First-principles data

At the r²SCAN level, YZr<sub>5</sub>Si<sub>5</sub>O<sub>20</sub>(PO<sub>4</sub>) (space group C222) shows a m*<sub>DOS</sub> (electrons) of 3.7 m_e, a conduction band effective density of states N<sub>c</sub> at 300 K of 1.8e+20 cm⁻³, a ΔE to next CB of 0.28 eV, a hole effective mass m<sub>p</sub>* of 5.2 m_e, a density-of-states mass m<sub>d</sub>* for holes of 3.4 m_e and a 300 K effective density of valence-band states N<sub>V</sub> of 1.6e+20 cm⁻³.
According to r2SCAN+U, Fr<sub>2</sub>NaCeF<sub>6</sub> (space group Fm-3m) has a m*<sub>DOS</sub> (electrons) of 36 m_e, a conduction band effective density of states N<sub>c</sub> at 300 K of 5.5e+21 cm⁻³, an energy offset of the next same-spin conduction band of 0.00 eV, an energy offset to the CBM of the other spin channel of 0.36 eV, a density-of-states mass m<sub>d</sub>* for holes of 31 m_e and a 300 K effective density of valence-band states N<sub>V</sub> of 4.3e+21 cm⁻³.
At the r²SCAN level, LaAlMoO<sub>6</sub> (space group P312) shows a m*<sub>DOS</sub> (electrons) of 1.4 m_e, a conduction band effective density of states N<sub>c</sub> at 300 K of 4.1e+19 cm⁻³, a ΔE to next CB of 0.53 eV, a hole effective mass m<sub>p</sub>* of 3.4 m_e, a density-of-states mass m<sub>d</sub>* for holes of 3.8 m_e and a 300 K effective density of valence-band states N<sub>V</sub> of 1.8e+20 cm⁻³.
At the r²SCAN level, SrCeS3 (space group Pnma) shows a m*<sub>DOS</sub> (electrons) of 19 m_e, a conduction band effective density of states N<sub>c</sub> at 300 K of 2.1e+21 cm⁻³, a ΔE to next CB of 0.00 eV, a hole effective mass m<sub>p</sub>* of 1.4 m_e, a density-of-states mass m<sub>d</sub>* for holes of 1.4 m_e and a 300 K effective density of valence-band states N<sub>V</sub> of 4e+19 cm⁻³.